DFT results

At the r²SCAN shifted to the HSE06 gap level, ThZnAsN (R-3m, no. 166) shows a calculated onset above band gap of 0.52 eV, an onset of direct absorption at 10 per μm of 2.70 eV, a direct absorption at 589 nm of 2.6 per μm and an efficiency of an ideal solar cell 0.5 μm thick by direct absorption of 17.9 %.

At the r2SCAN level, Ni12GaSn3 (P4/mmm, no. 123) shows a mean Bader basin volume (Ni) of 11.7 Å³, a mean Bader basin volume (Ga) of 11.1 Å³ and a mean Bader basin volume (Sn) of 14.7 Å³.

According to r2SCAN, Sc2Ni9Ga (P4/mmm) (+2.4% biaxial strain in the (001) plane) (remark: doubtful) has an energy relative to the unstrained cell of 7.948 meV/atom and a mean in-plane stress, positive in tension of 4.218 GPa.

At the r²SCAN + spin-orbit coupling level, free holes in Ag2MgSnTe4 (I-42m, no. 121) (remark: The undoped crystal's own electrons and holes change the coefficient by 10 μV/K or more up to 10¹⁹ per cm³ at 600 K and up to 10¹⁹ at 900 K, and the second set's often at heavier doping and lower temperature too. Those values, of which some even have their sign reversed, hang on the gap, and on giving electrons and holes the same relaxation time. r2SCAN usually makes a gap too narrow. HSE06 gives these bands a gap of 0.64 eV) shows a highest power factor over relaxation time (300 K) of 5.7 ×10¹⁰ W/(m K² s), a highest power factor over relaxation time (600 K) of 23 ×10¹⁰ W/(m K² s) and a highest power factor over relaxation time (900 K) of 44 ×10¹⁰ W/(m K² s).

At the r2SCAN level, scheelite-type scandium vanadate shows a lowest optical phonon at the zone centre (negative if imaginary) of 184.7 cm⁻¹.

At the r2SCAN level, the (01-12) surface of Ta6Zn7 (R-3m) (ending in TaZn2 over Ta) shows a tensile surface stress averaged over directions of 1.9 N/m.

At the r²SCAN and r²SCAN+rVV10 level, Ba3BiP (Pnma, no. 62) shows a static dielectric constant of 18.

At the r2SCAN level, Ti3Co2Zn3 (P-62m, no. 189) shows a Curie Weiss temperature of 129 K.

At the MACE-MPA-0 (machine-learned potential) level, ZrRh2Li (P4/mmm, no. 123) (+1.2% shear strain between [110] and [001]) shows a lowest optical phonon at the zone centre (negative if imaginary) of 109.0 cm⁻¹.

At the r²SCAN+rVV10 with HSE06 band edges level, an Al self-interstitial in MgAl2Se4 (R-3m, no. 166) (in the growth that favours it most) (remark: further charges may be stable) shows a formation energy with Fermi level at valence band top (charge +3) of -1.13 eV, a formation energy with Fermi level at valence band top (charge +2) of -0.59 eV, a formation energy with Fermi level at valence band top (charge +1) of 0.08 eV and a formation energy with Fermi level at valence band top (charge 0) of 2.12 eV.

At the r2SCAN level, magnesium aluminate (R3m, no. 160) shows a r2SCAN gap without the coupling of 5.49 eV.

According to r2SCAN, manganese thiochromite (C2/m, no. 12) has a quadrupole coupling size (Cr) of 2.78 MHz and a highest NQR line (Cr) of 1.40 MHz.

According to r²SCAN+rVV10 and r²SCAN, BSeF (R3m) (remark: signs depend on the cell's orientation) has a piezoelectric strain coefficient (d15) of -13.5 pC/N, a piezoelectric strain coefficient (d22) of -2.7 pC/N, a piezoelectric strain coefficient (d31) of -0.8 pC/N and a piezoelectric strain coefficient (d33) of -10.8 pC/N.

According to r2SCAN, Pd2ZrGa (Fm-3m) has a plasma frequency of 4.43 eV, a rms Fermi velocity of 4.35 ×10⁵ m/s and a resistivity times mean free path of 11.6 ×10⁻¹⁶ Ω m².

According to r2SCAN, Ti2AlN (P6_3/mmc, no. 194) has an electrons per atom (filled shells, Ti 3d) of 2.7, a band centre from the Fermi level (filled shells, Ti 3d) of -2.47 eV, an electrons per atom (filled shells, Al 3p) of 2.4, a band centre from the Fermi level (filled shells, Al 3p) of -2.96 eV, an electrons per atom (filled shells, N 2p) of 4.1 and a band centre from the Fermi level (filled shells, N 2p) of -5.52 eV.

According to r²SCAN+rVV10 with HSE06 band edges, 1L-HfSe2 contacted by Pt(111) (remark: this method failed a lab check: a barrier's change between two contacts, against spectra) has an electron barrier of 0.451 eV and a hole barrier of 0.685 eV.

According to MACE-MPA-0 (machine-learned potential), Mg4Cu4As3P (I4mm, no. 107) has a formation energy of -0.4 eV/atom.

According to r²SCAN shifted to the HSE06 gap, ZnPdTeO6 (P-31c) has a refractive index at long wavelengths of 2.33, an electronic permittivity of 5.43, a refractive index at 589 nm of 2.45, a birefringence at long wavelengths of 0.248, a birefringence at 589 nm of 0.296 and a Abbe number of 14.

According to r²SCAN+rVV10, C12H8F12I2N2 (P-1) has an elastic constant (C11) of 21.0 GPa, an elastic constant (C12) of 8.8 GPa, an elastic constant (C13) of 7.9 GPa, an elastic constant (C22) of 18.5 GPa, an elastic constant (C23) of 16.4 GPa and an elastic constant (C33) of 18.8 GPa.

At the rev-vdW-DF2 level, a sheet of CdCl2 (R-3m) (3 layers) shows a cleavage energy of 0.2 J/m2.

Experiment gives Tl2GeSe3 (P-1) a density of 6.81 g/cm³ (triclinic, X-ray density). According to r²SCAN+rVV10, Tl2GeSe3 (P-1, no. 2) has an energy above hull of 0.0 meV/atom, a cohesive energy of 3.24 eV/atom, a density of 6.86 g/cm³ and a formation energy with spin-orbit coupling of -0.385 eV/atom.

According to r²SCAN+rVV10 shifted to the HSE06 gap, HfSnO3 (R-3, no. 148) has a refractive index at 589 nm (across c) of 2.23 and a refractive index at 589 nm (along c) of 2.08.

According to r2SCAN, FeNi4Ir2 (C2/m, no. 12) has a states at Fermi level with spin-orbit coupling of 0.95 per eV per atom and a cohesive energy with spin-orbit coupling of 5.12 eV/atom.

At the r²SCAN+rVV10 level, P4/nmm CuMnAs(001) on P-4m2 Si3Ge(110) [diamond structure (100)] shows a shortest distance across of 2.32 Å and an interface dipole of -0.55 eV.

According to r2SCAN, Y6Rh2In (Immm, no. 71) has a unscreened plasma energy of free electrons of 1.58 eV, a least unscreened plasma energy over polarisations of 1.37 eV, a lowest plasmon of 11.97 eV, a plasmonic quality −ε1/ε2 at 633 nm of 0.04, a sunlight absorbed by an opaque piece of 44 % and a daylight through a 10 nm film of 25 %.

At the r2SCAN level, Sr2Sn3O8 (C2/m, no. 12) shows a rms displacement along one axis at 298 K (Sr) of 0.079 Å, a rms displacement along one axis at 298 K (Sn) of 0.066 Å and a rms displacement along one axis at 298 K (O) of 0.083 Å.

At the r2SCAN level, Ir8Li3ZnGe4 (I4/mmm) shows a lowest optical phonon at the zone centre (negative if imaginary) of 77.44 cm⁻¹.

At the r2SCAN level, bandylite (Cu[B(OH)4]Cl) shows a rms displacement along one axis at 0 K (Cu) of 0.045 Å, a rms displacement along one axis at 0 K (H) of 0.137 Å, a rms displacement along one axis at 0 K (B) of 0.055 Å, a rms displacement along one axis at 0 K (O) of 0.060 Å and a rms displacement along one axis at 0 K (Cl) of 0.063 Å.

At the r2SCAN level, the (010) surface of Ag2Mo2O7 (P-1) (ending in 2 O over O) shows a calculated gap at face of 2.03 eV.

At the r2SCAN level, LiUN2 (I41/amd) shows a magnetic moment of 0.0 μB/atom.

According to a dielectric-dependent hybrid + spin-orbit coupling, the interface of La0.5Y0.5Al0.25Sc0.75O3 with KTa0.75Nb0.25O3, (001) orientation, at the in-plane lattice constant of KTa0.75Nb0.25O3 (remark: this method failed a lab check: barrier for electrons) has an electron barrier from the first layer into the second of -2.897 eV.

At the PBEsol level, the (010) surface of Ti2GaSi3 (Amm2) (5.3 Å film) shows a work function of 4.4 eV.